{"formula": "Ca2SeF2", "sg": "P-3m1, No. 164", "xc": "SCAN+rVV10", "unit cell volume (5 atoms) [Å³]": 91.34, "volume per atom [Å³]": 18.27}
{"formula": "HfRuCoAl", "sg": "F-43m, No. 216", "xc": "DFT (LDA)", "unit cell volume [Å³]": 220.1, "number of formula units Z": 4}